DFT results

[r2SCAN meta-GGA] KMnOsO6 (P312), 189Os Mössbauer spectrum: isomer shift against a source of ¹⁸⁹Ir (Os) = -1.79 mm/s
[r2SCAN+rVV10] KOs2O8 (potassium osmium oxide) (P-1, #2), osmium-189 Mössbauer spectra: isomer shift against a source of ¹⁸⁹Ir (Os) = -3.06 mm/s
[r2SCAN meta-GGA] Ra2ScOsO6 (radium scandium osmium oxide) (Fm-3m, #225), osmium-189 Mössbauer spectra: isomer shift against a source of ¹⁸⁹Ir (Os) = 0.08 mm/s
[r2SCAN+rVV10] NaLiOsBr6 (sodium lithium osmium bromide) (P-31c, #163), osmium-189 Mössbauer spectra: isomer shift against a source of ¹⁸⁹Ir (Os) = 1.11 mm/s
[r2SCAN meta-GGA] Ta2OsB2 (tantalum osmium boride) (P4/mnc, #128), osmium-189 Mössbauer spectra: isomer shift against a source of ¹⁸⁹Ir (Os) = -0.43 mm/s